Computed values

r²SCAN gives PrAsO4 (I41/a) a Vzz at the As nucleus of 3.33 ×10²¹ V/m², an asymmetry parameter η of the As EFG tensor of 0.00, a magnitude of CQ(As) of 25.0 MHz, a position of the highest-frequency peak in the arsenic NQR spectrum of 12.5 MHz, a Vzz at the O nucleus of 13.4 ×10²¹ V/m² and an asymmetry parameter η of the O EFG tensor of 0.21. r²SCAN predicts that Hf6AuGa (Pm-3, No. 200) has a Vzz at the Hf nucleus of 21.5 ×10²¹ V/m², an asymmetry parameter η of the Hf EFG tensor of 0.58, a magnitude of CQ(Hf) of 1752 MHz, a position of the highest-frequency peak in the hafnium NQR spectrum of 362 MHz, a Vzz at the Au nucleus of 0.00 ×10²¹ V/m² and a Vzz at the Ga nucleus of 0.00 ×10²¹ V/m². r²SCAN gives Hf4CuInN2 (P-6m2, No. 187) a Vzz at the Cu nucleus of -9.58 ×10²¹ V/m², an asymmetry parameter η of the Cu EFG tensor of 0.00, a magnitude of CQ(Cu) of 51.0 MHz, a position of the highest-frequency peak in the copper NQR spectrum of 25.5 MHz, a Vzz at the In nucleus of -21.9 ×10²¹ V/m² and an asymmetry parameter η of the In EFG tensor of 0.00. r²SCAN predicts that V5Ru6Zn (Cmmm, No. 65) has a Vzz at the Zn nucleus of 0.46 ×10²¹ V/m², an asymmetry parameter η of the Zn EFG tensor of 0.91, a magnitude of CQ(Zn) of 1.35 MHz and a position of the highest-frequency peak in the zinc NQR spectrum of 0.363 MHz. r²SCAN gives CrNi4Zn3 (P4/mmm, No. 123) a Vzz at the Cr nucleus of -0.92 ×10²¹ V/m², an asymmetry parameter η of the Cr EFG tensor of 0.00, a magnitude of CQ(Cr) of 3.35 MHz and a position of the highest-frequency peak in the chromium NQR spectrum of 1.67 MHz. r²SCAN+rVV10 predicts that Rb6AuI3Br2 (C2/m, No. 12) has a Vzz at the Br nucleus of -1.29 ×10²¹ V/m², an asymmetry parameter η of the Br EFG tensor of 0.05, a magnitude of CQ(Br) of 9.62 MHz and a position of the highest-frequency peak in the bromine NQR spectrum of 4.81 MHz. r²SCAN gives NbNi12Ga3 (P4/mmm, No. 123) a Vzz at the Nb nucleus of 1.67 ×10²¹ V/m², an asymmetry parameter η of the Nb EFG tensor of 0.00, a magnitude of CQ(Nb) of 12.9 MHz and a position of the highest-frequency peak in the niobium NQR spectrum of 2.16 MHz. r²SCAN predicts that Ba2Pt5Ga4 (Fmmm) has a Vzz at the Ba nucleus of -8.22 ×10²¹ V/m², an asymmetry parameter η of the Ba EFG tensor of 0.56, a magnitude of CQ(Ba) of 46.9 MHz, a position of the highest-frequency peak in the barium NQR spectrum of 24.6 MHz, a Vzz at the Ga nucleus of -8.42 ×10²¹ V/m² and an asymmetry parameter η of the Ga EFG tensor of 0.43. r²SCAN+rVV10 gives Ba2TiS4 (P21/m) a Vzz at the Ti nucleus of 1.26 ×10²¹ V/m², an asymmetry parameter η of the Ti EFG tensor of 0.45, a magnitude of CQ(Ti) of 7.51 MHz and a position of the highest-frequency peak in the titanium NQR spectrum of 1.58 MHz. r²SCAN gives YNi2In4 (Pnma, No. 62) a Vzz at the Y nucleus of 4.61 ×10²¹ V/m² and an asymmetry parameter η of the Y EFG tensor of 0.60. r²SCAN+rVV10 predicts that C16H12BrNO3 (P21, No. 4) has a Vzz at the N nucleus of -8.49 ×10²¹ V/m², an asymmetry parameter η of the N EFG tensor of 0.33, a magnitude of CQ(N) of 4.19 MHz, a position of the highest-frequency peak in the nitrogen NQR spectrum of 3.50 MHz, a Vzz at the Br nucleus of 72.7 ×10²¹ V/m² and an asymmetry parameter η of the Br EFG tensor of 0.11. r²SCAN gives ordered Sr0.5Ca0.5Pd (P4/mmm, No. 123) a Vzz at the Sr nucleus of -1.46 ×10²¹ V/m², an asymmetry parameter η of the Sr EFG tensor of 0.00, a magnitude of CQ(Sr) of 10.8 MHz, a position of the highest-frequency peak in the strontium NQR spectrum of 1.79 MHz, a Vzz at the Ca nucleus of 1.12 ×10²¹ V/m² and an asymmetry parameter η of the Ca EFG tensor of 0.00. r²SCAN predicts that YScS3 (Pnma, No. 62) has a Vzz at the Y nucleus of -7.17 ×10²¹ V/m², an asymmetry parameter η of the Y EFG tensor of 0.64, a Vzz at the Sc nucleus of -1.39 ×10²¹ V/m², an asymmetry parameter η of the Sc EFG tensor of 0.69, a magnitude of CQ(Sc) of 7.39 MHz and a position of the highest-frequency peak in the scandium NQR spectrum of 1.50 MHz. r²SCAN gives LiPdAlF6 (P-31c, No. 163) a Vzz at the Li nucleus of -0.015 ×10²¹ V/m², an asymmetry parameter η of the Li EFG tensor of 0.00, a magnitude of CQ(Li) of 0.015 MHz, a position of the highest-frequency peak in the lithium NQR spectrum of 0.007 MHz, a Vzz at the Al nucleus of 0.20 ×10²¹ V/m² and an asymmetry parameter η of the Al EFG tensor of 0.00. r²SCAN+rVV10 gives K2TlLaBr6 (R3) a Vzz at the Tl nucleus of 4.06 ×10²¹ V/m², an asymmetry parameter η of the Tl EFG tensor of 0.00, a Vzz at the La nucleus of 0.74 ×10²¹ V/m², an asymmetry parameter η of the La EFG tensor of 0.00, a magnitude of CQ(La) of 3.68 MHz and a position of the highest-frequency peak in the lanthanum NQR spectrum of 0.788 MHz. r²SCAN predicts that MoGa5 (R-3c, No. 167) has a Vzz at the Mo nucleus of -4.42 ×10²¹ V/m², an asymmetry parameter η of the Mo EFG tensor of 0.00, a magnitude of CQ(Mo) of 2.35 MHz and a position of the highest-frequency peak in the molybdenum NQR spectrum of 0.705 MHz.